crystal  space group  functional  reflectance (450 nm) [%]  reflectance (550 nm) [%]  reflectance (633 nm) [%]  reflectance (650 nm) [%]
CuGa2Se4  I-42m  DFT-r2SCAN  22  16  14  13
Sr2Pd4GeSi3  P-4m2  DFT-r2SCAN  54  67  72  73